Calculated properties

[SevenNet-l3i5 (machine-learned potential)] ZrTiCl4F2 (space group I4/mmm, tetragonal): unit cell volume = 410.1 Å³, number of formula units Z = 2
[N12] Sc2BiSbSe2 (space group P4mm, tetragonal): cell volume (Z = 1) = 140.6 Å³